First-principles data

SevenNet-l3i5 (machine-learned potential) gives In2S3 (Imm2) a unit cell volume of 279.4 Å³ and a number of atoms in the cell of 10.
r2SCAN meta-GGA gives SnSi3O8 (C2/m) a unit cell volume of 210.7 Å³, a number of formula units Z of 2 and a volume per atom of 8.779 Å³.
r2SCAN meta-GGA gives SmIrSb (Pnma) a unit cell volume (12 atoms) of 263.0 Å³.
DFT (PBEsol) gives BaSrZr2O6 (P4/mmm) a unit cell volume of 143.5 Å³ and a number of formula units Z of 1.
r2SCAN meta-GGA gives Mn3Ir (Pm-3m) (remark: doubtful) a unit cell volume (Z = 1) of 59.89 Å³ and a volume per atom of 14.97 Å³.
r2SCAN+rVV10 predicts that Li2SrCdCl6 (C2/c) has a unit cell volume of 994.8 Å³ and a number of atoms in the cell of 40.
r2SCAN+U predicts that CaCuP2O7 (P-1) has a unit cell volume of 256.5 Å³ and a number of formula units Z of 2.
HSE06 hybrid DFT predicts that YZrTi2P2 (I4mm) has a unit cell volume of 209.8 Å³, a number of formula units Z of 2 and a volume per atom of 17.48 Å³.
DFT (PBE) predicts that AuSn (Pm-3m) has a unit cell volume of 45.39 Å³ and a number of formula units Z of 1.
r2SCAN meta-GGA predicts that Hf2TaRh3Zn6 (Cmm2) has a unit cell volume of 368.9 Å³ and a number of atoms in the cell of 24.
r2SCAN meta-GGA predicts that RbPtIrO6 (P312) has a unit cell volume of 148.2 Å³, a number of atoms in the cell of 9 and a volume per atom of 16.47 Å³.
PET-OMat-S (machine-learned potential) predicts that alpha-MnAs (P63/mmc) has a unit cell volume of 63.28 Å³ and a number of formula units Z of 2.
r2SCAN meta-GGA gives Pb4PtTi3O12 (R3c) a unit cell volume (hexagonal axes, 120 atoms) of 1495 Å³.
r2SCAN+U predicts that Cs2CaMnF6 (P4/mmm) has a unit cell volume of 173.6 Å³ and a number of formula units Z of 1.
r2SCAN meta-GGA gives La2PtZn3Ge4 (P-4m2) a unit cell volume (Z = 1) of 195.8 Å³.
r2SCAN meta-GGA predicts that In3Al2N2As3 (R3m) has a unit cell volume (hexagonal axes) of 618.8 Å³, a number of atoms in the cell of 30 and a volume per atom of 20.63 Å³.
PET-OMAD-S (machine-learned potential) gives Ta4Ti5 (I4/mmm) a unit cell volume of 304.9 Å³, a number of formula units Z of 2 and a volume per atom of 16.94 Å³.
r2SCAN meta-GGA gives Fe7Co2 (P-3m1) a unit cell volume (Z = 1) of 103.1 Å³.
r2SCAN meta-GGA gives V3SiC2 (P63/mmc) a unit cell volume (Z = 2) of 125.3 Å³.
r2SCAN meta-GGA predicts that ScAlGe (Cmcm) has a unit cell volume of 214.4 Å³ and a number of formula units Z of 4.
r2SCAN meta-GGA predicts that Li4AlAsO6 (C2) has a unit cell volume (Z = 2) of 195.4 Å³.
DFT (PBEsol) predicts that Cd2SeTe (P-4m2) has a unit cell volume (4 atoms) of 124.9 Å³.
DFT (PBEsol) predicts that RhTaO4 (P2/c) has a unit cell volume (12 atoms) of 130.6 Å³.
r2SCAN meta-GGA predicts that RhCu3 (I4/mmm) has a unit cell volume of 97.52 Å³ and a number of formula units Z of 2.